Fe0.25Ga1.75O3 in R-3c, random alloy
functional: r2SCAN+U
formation energy: -2.09 eV per atom

K2TeCl4I2 in I4/mmm
functional: DFT-HSE06
remark: doubtful: it includes the strain energy of another functional's geometry
formation energy: -1.12 eV per atom

tetragonal NaAgCuAuS2 in #119
functional: DFT-r2SCAN
formation energy: -0.49 eV per atom

K3PrAc2Se6 in C2/m
functional: r2SCAN+rVV10
formation energy: -2.07 eV per atom

tetragonal In2SiTe in #122
functional: DFT-HSE06
formation energy: -0.15 eV per atom

BaSrCu4O4 in I-4m2
functional: r2SCAN+U
formation energy: -1.58 eV per atom

monoclinic NbCuTe2 in #11
functional: SCAN+rVV10
remark: doubtful: it includes the strain energy of another functional's geometry
formation energy: -0.37 eV per atom

monoclinic LiLaIn2Cl6 in #12
functional: r2SCAN+rVV10
formation energy: -1.90 eV per atom